We ran r²SCAN on an a-SiO2/largely crystalline HfO2 stack with a dipole layer of 75% Tb/25% Mg oxide (remark: a learned potential made the glass) and found that its threshold voltage shift is -0.389 V, its thickness increment Δt is 2.317 Å and its energy per cation with respect to the bulk crystalline oxide is -0.027 eV.
We ran r²SCAN on an a-SiO2/largely crystalline HfO2 stack with a dipole layer of 50% Ge/50% Lu oxide, 10.9×10¹⁴ cations cm⁻² (remark: a learned potential made the glass; this method failed its lab check) and found that its threshold voltage shift is -0.181 V, its thickness increment Δt is 3.821 Å and its energy per cation with respect to the bulk crystalline oxide is 0.183 eV.
We ran r²SCAN on an a-SiO2/largely crystalline HfO2 stack with a dipole layer of 50% La/50% Na oxide, 10.9×10¹⁴ cations cm⁻² (remark: a learned potential made the glass; this method failed its lab check) and found that its threshold voltage shift is -1.613 V, its thickness increment Δt is 3.360 Å and its energy per cation with respect to the bulk crystalline oxide is -0.791 eV.
When an a-SiO2/largely crystalline HfO2 stack with a dipole layer of 75% Ge/25% Be oxide is calculated with r²SCAN (remark: a learned potential made the glass), the threshold voltage shift is -0.013 V, the thickness increment Δt is 2.292 Å and the energy per cation with respect to the bulk crystalline oxide is 0.428 eV.
We ran r²SCAN on amorphous SiO2/largely crystalline HfO2 with an oxide layer of 50% Ca and 50% Mg, at 10.9×10¹⁴ cations/cm² (remark: a learned potential made the glass; this method failed its lab check) and found that its threshold voltage shift is -1.000 V, its thickness increment Δt is 2.675 Å and its energy per cation with respect to the bulk crystalline oxide is -0.243 eV.